Calculated properties

r2SCAN+rVV10 run on PtTiS₄ (001) surface (P4₁22) finished: γ_surf = 0.74 J/m²
PET-OMat-S (machine-learned potential) run on Cd₂SnS₂Se (112̄0) surface (P3m1), 7.9 Å thin film finished: γ_surf = 0.23 J/m²
r2SCAN run on FeIr₃ (111) surface (Pm3̄m) finished: γ_surf = 2.30 J/m²
r2SCAN run on Cs₄GaAlSb₄ (100) surface (Pnma) finished: γ_surf = 0.20 J/m²
r2SCAN run on YbZnIn (101̄0) surface (P6₃/mmc), ZnIn termination above 2 Yb finished: γ_surf = 1.34 J/m²
r2SCAN run on Zn(IO₃)₂·H₂O (110) surface (P2₁/c) (remark: perhaps lowered by a distortion) finished: γ_surf = 0.32 J/m²
r2SCAN run on LaPt₃Al₂ (112̄1) surface (P6/mmm), half a layer of Pt termination above LaPt₂Al₂ finished: γ_surf = 1.41 J/m²
r2SCAN run on ScMn₆Ge₆ (101̄0) surface (P6/mmm) finished: γ_surf = 1.44 J/m²
r2SCAN run on Sr₂ZnN₂ (101) surface (I4/mmm), Sr termination above N finished: γ_surf = 1.01 J/m²
LDA run on Zr₃ZnO (110) surface (Cmcm), 6.5 Å thin film (remark: doubtful: it includes the strain energy of another functional's geometry) finished: γ_surf = 2.26 J/m²
BEEF-vdW run on K2PuCl6 (C2/m), (110) surface, 17.6 Å film (remark: doubtful: it includes the strain energy of another functional's geometry) finished: γ_surf = 0.12 J/m²
r2SCAN+rVV10 run on CsAl(NH₂)₄ (001) surface (P4/n), 4 H termination above Cs finished: γ_surf = 0.17 J/m²
r2SCAN run on MgGa2GeO6 (C2/c), (110) surface, 12.9 Å film finished: γ_surf = 1.10 J/m²
r2SCAN run on Ca₂Au₂Pb (201) surface (P4/mbm), Au termination above Ca finished: γ_surf = 0.65 J/m²
PBEsol run on ZrCoP (Pnma), (210) surface, no spin finished: γ_surf = 2.15 J/m²
r2SCAN run on Sc₆Mn₃Ni₆RuGa₂ (112̄) surface (C2/m) finished: γ_surf = 1.90 J/m²
r2SCAN run on Sr₂Mg₂Ga₁₅ (011̄2) surface (R3̄m) finished: γ_surf = 0.50 J/m²
RPBE run on monoclinic Cu₆Sn₅ (510) surface finished: γ_surf = 0.63 J/m²
r2SCAN run on Ba₄OF₆ (201) surface (P4₂/nmc) finished: γ_surf = 0.37 J/m²
r2SCAN run on U3TiGe5 (P63/mcm), (11-22) surface finished: γ_surf = 1.38 J/m²
r2SCAN+D3(BJ)-ATM run on SrCuInSe₃ (010) surface (P2₁/m), 10.1 Å thin film finished: γ_surf = 0.63 J/m²
r2SCAN+rVV10 run on ReB2-type RuB₂ (101̄0) surface finished: γ_surf = 2.68 J/m²
r2SCAN+rVV10 run on Hf₂ZrN₄ (101) surface (Pnma) finished: γ_surf = 2.15 J/m²
PBEsol run on Ni3InSnSe2 (R-3m), (0001) surface, no spin finished: γ_surf = 0.56 J/m²
r2SCAN+rVV10 run on AsTe₅ (010) surface (Cmmm) finished: γ_surf = 0.37 J/m²
r2SCAN run on Ba2Ti3O8 (Pmmn), (011) surface (remark: may be polar) finished: γ_surf = 1.27 J/m²
r2SCAN+rVV10 run on MgBeSn₂P₄ (123) surface (I4̄) (remark: may be polar) finished: γ_surf = 1.11 J/m²
r2SCAN run on double perovskite Ca₂MgTeO₆ (100) surface finished: γ_surf = 1.50 J/m²
r2SCAN run on GaTaO₄ (112) surface (Pnc2) finished: γ_surf = 1.36 J/m²
r2SCAN run on chalcopyrite ZnSiAs₂ (102) surface finished: γ_surf = 0.81 J/m²
r2SCAN run on BiInO₄ (112̄) surface (P2₁/c) finished: γ_surf = 1.11 J/m²
r2SCAN+rVV10 run on ScRh3B (Pm-3m), (221) surface finished: γ_surf = 2.73 J/m²